Simulation summary

PbAs₂O₆ (No. 162) by DFT (PBE) -> unit cell volume 119.2 Å³, number of formula units Z 1
LuHS (No. 187) by r2SCAN+D4 -> unit cell volume 41.52 Å³, number of formula units Z 1, volume per atom 13.84 Å³
bcc gold by revPBE -> unit cell volume (2 atoms) 36.43 Å³
ZrPtAl (No. 189) by HSE06 hybrid DFT -> unit cell volume 158.8 Å³, number of atoms in the cell 9